PBEsol predicts that Co₂CaSiSb in I4mm, No. 107 (+2.4% biaxial strain in the (001) plane) (remark: without LO-TO splitting) has a top optical phonon of 376 cm-1.
r²SCAN gives SrS₃O₁₀ in P2₁/c, No. 14 a shear modulus of 14.4 GPa, a Young's modulus of 36.2 GPa, a Poisson ratio of 0.26, a density of 2.68 g/cm³, a hydrostatic bulk modulus of 23.8 GPa and a universal anisotropy index of 0.63.
r2SCAN with spin–orbit coupling predicts that Ga4SnSb2Se in I-42m (remark: The undoped crystal's own electrons and holes change the coefficient by 10 μV/K or more up to 10¹⁹ per cm³ at 600 K and up to 10¹⁹ at 900 K, and the second set's often at heavier doping and lower temperature too. Those values, of which some even have their sign reversed, hang on the gap, and on giving electrons and holes the same relaxation time. r2SCAN usually makes a gap too narrow. HSE06 gives these bands a gap of 0.59 eV) has a undoped conductivity over relaxation time (300 K) of 0.0079 ×10¹⁸ per Ω m s, a undoped conductivity over relaxation time (600 K) of 0.23 ×10¹⁸ per Ω m s and a undoped conductivity over relaxation time (900 K) of 1.1 ×10¹⁸ per Ω m s.
r2SCAN+U predicts that BaCu₄VO₁₇P₄ in P42₁2, No. 90 has an electrons per atom (filled shells, Ba 5p) of 6.0, a band centre from the valence band top (filled shells, Ba 5p) of -11.11 eV, an electrons per atom (filled shells, Cu 3d) of 9.2, a band centre from the valence band top (filled shells, Cu 3d) of -4.29 eV, an electrons per atom (filled shells, V 3d) of 3.0 and a band centre from the valence band top (filled shells, V 3d) of -3.31 eV.
optB86b-vdW gives TiSb₂H in R3m, No. 160 a density of 6.48 g/cm³, an energy above competing phases of 100 meV/atom and a states at Fermi level of 0.45 per eV per atom.
PBE0 predicts that K2NiF4-type RuSr₂O₄ has a bulk modulus of 146 GPa.
r2SCAN+rVV10 with HSE06 band edges gives arsenic on the selenium site in wurtzite CdSe in P6₃mc, No. 186 (in the growth that favours it most) a formation energy with Fermi level at valence band top (charge +3) of 1.00 eV, a formation energy with Fermi level at valence band top (charge +2) of 1.15 eV, a formation energy with Fermi level at valence band top (charge 0) of 1.13 eV and a formation energy with Fermi level at valence band top (charge -1) of 1.76 eV.
r2SCAN+rVV10 gives ZnNaCsI₄ in P2₁/m, No. 11 a quadrupole coupling size (Na) of 1.52 MHz, a highest NQR line (Na) of 0.768 MHz, a field gradient Vzz (Zn) of -0.86 ×10²¹ V/m², a field gradient's asymmetry (Zn) of 0.20, a quadrupole coupling size (Zn) of 2.55 MHz and a highest NQR line (Zn) of 0.758 MHz.
r2SCAN+rVV10 predicts that RhOsSc₂ in Fm-3m, No. 225 has a density of 9.76 g/cm³, an energy above competing phases of 19 meV/atom, a cohesive energy of 6.44 eV/atom and a states at Fermi level of 0.47 per eV per atom.
HSE06 predicts that PuK₂RbF₆ in P2₁/c, No. 14 has a calculated least direct gap of 3.41 eV.
r²SCAN gives Os₃Al deposited on a-HfO₂ (remark: a learned potential made the glass) a work function of the parted electrode of 4.376 eV and a unrelaxed work of separation of 2.634 J/m².
HSE06 predicts that Zn₃Hg₂MgCaS₇ in Cm, No. 8 (at 0.5 GPa) has a calculated smallest direct gap of 2.418 eV.
r²SCAN gives CuKRb₂F₆ in Fm-3m, No. 225 an energy above hull of 0.0 meV/atom, a cohesive energy of 3.73 eV/atom and a density of 3.84 g/cm³.
r²SCAN gives PtPdBaO₆ in P312, No. 149 (at 300 K) a lattice thermal conductivity (a) of 7.4 W/(m K), a lattice thermal conductivity (b) of 7.4 W/(m K) and a lattice thermal conductivity (c) of 3.1 W/(m K).
r²SCAN predicts that CaHfO3 in R-3 has an electrons per atom (filled shells, Hf 5d) of 1.7, a band centre from the valence band top (filled shells, Hf 5d) of -2.47 eV, an electrons per atom (filled shells, O 2p) of 5.1 and a band centre from the valence band top (filled shells, O 2p) of -1.46 eV.
r²SCAN gives Sr4CuAg3 in Pmm2 a plasma frequency of 4.14 eV, a rms Fermi velocity of 5.73 ×10⁵ m/s, a resistivity times mean free path of 18.4 ×10⁻¹⁶ Ω m², a lowest plasma frequency of 3.35 eV, a highest plasma frequency of 4.87 eV and a resistivity times mean free path along best axis of 14.1 ×10⁻¹⁶ Ω m².
r2SCAN+rVV10 predicts that Rb₂Sb₂Se₃S in P1, No. 1 has an energy above hull of 21 meV/atom, a cohesive energy of 3.12 eV/atom, a density of 4.13 g/cm³ and a formation energy with spin-orbit coupling of -0.807 eV/atom.
r²SCAN gives La2Cu3Ge5 in Ibam an electrons per atom (filled shells, Ge 4s) of 1.4, a band centre from the Fermi level (filled shells, Ge 4s) of -8.84 eV, an electrons per atom (filled shells, Ge 4p) of 2.9 and a band centre from the Fermi level (filled shells, Ge 4p) of -3.52 eV.
PBEsol predicts that KNaTa2O6 in Fm-3m (-3% biaxial strain in the (001) plane) has a lowest optical phonon at the zone centre (negative if imaginary) of -178.2 cm⁻¹.
the study of a defect (r2SCAN, against HSE06's band edges) gives nitrogen on the oxygen site in Hf₂O₂SeS in P2₁, No. 4 a defect's formation energy in mid-gap, under the growth that favours it of 0.45 eV.
r²SCAN predicts that Ag₂Pd₇Ca₃ in R-3m, No. 166 has a reflectance (450 nm) of 52 %, a reflectance (550 nm) of 60 %, a reflectance (633 nm) of 63 % and a reflectance (650 nm) of 63 %.
r²SCAN predicts that alpha-Mg₂C₃ (+2% biaxial strain in the (001) plane) has an energy relative to the unstrained cell of 6.497 meV/atom and a mean in-plane stress, positive in tension of 4.222 GPa.
r²SCAN gives In₈FeSc₂ in P4/mmm, No. 123 a states at the Fermi level per eV per atom of its element (Sc 3d) of 0.62, a states at the Fermi level per eV per atom of its element (Fe 3d) of 0.97, a states at the Fermi level per eV per atom of its element (In 5s) of 0.068 and a states at the Fermi level per eV per atom of its element (In 5p) of 0.20.
r²SCAN gives Ti3Mn in Immm (at 3 GPa) a lowest optical phonon at the zone centre (negative if imaginary) of 92.83 cm⁻¹.
PET-MAD-S 1.6 (machine-learned potential) predicts that AuLiC₂ in P-6m2, No. 187 has a lowest optical phonon at the zone centre (negative if imaginary) of 140.5 cm⁻¹.
r2SCAN with spin–orbit coupling predicts that Mg₃CaSi₃O₁₀ in P-1, No. 2 has a valence spin splitting of 0.00 meV, a valence spin splitting coefficient α of 0.00 eV Å, a conduction spin splitting of 0.00 meV and a conduction spin splitting coefficient α of 0.00 eV Å.
r2SCAN with HSE06 band edges predicts that a selenium-on-sulfur antisite in Ga₂Cu₂SeS₃ in C2, No. 5 (site 4c at 0.25 0.24 0.25, in the growth that favours it most) has a formation energy with Fermi level at valence band top (charge 0) of 0.03 eV.
r2SCAN+rVV10 gives the (120) face of olivine-type ZnLi₂Br₄ a surface energy of 0.27 J/m2.
PET-OMat-S (machine-learned potential) predicts that Ir3Sn2Pb in R32 (remark: without LO-TO splitting) has a top optical phonon of 181 cm-1.
HSE06 with spin–orbit coupling predicts that CB electrons in Bi₂Ba₂O₂S₃ in C2/m, No. 12 has a Seebeck coefficient at 300 K (doping 1e+18 per cm³) of -587 μV/K, a Seebeck coefficient at 300 K (doping 1e+19 per cm³) of -390 μV/K, a Seebeck coefficient at 300 K (doping 1e+20 per cm³) of -200 μV/K and a Seebeck coefficient at 300 K (doping 1e+21 per cm³) of -30 μV/K.
r2SCAN+rVV10 gives P63/mmc BN(0001) on P63/mmc MoTe2(0001) a work of separation of 0.341 J/m², a shortest distance across of 3.62 Å and an interface dipole of -0.243 eV.
r2SCAN+rVV10 shifted to the HSE06 gap predicts that C₁₀H₁₂N₆O₂ in P2₁/c, No. 14 has an onset of direct absorption at 1 per μm of 4.76 eV, a calculated onset above band gap of 0.41 eV, an onset of direct absorption at 10 per μm of 4.79 eV, a direct absorption at 589 nm of 0.00 per μm and an efficiency of an ideal solar cell 0.5 μm thick by direct absorption of 0.0 %.